First-principles data

According to r²SCAN, LuTe3 (lutetium tritelluride) [Cmcm, orthorhombic] has a net moment of 0.00 μB/formula unit. At the r2SCAN+U+rVV10 level, MgHPO3·H2O [Ama2, orthorhombic] shows a net magnetic moment of 0.00 μB/formula unit.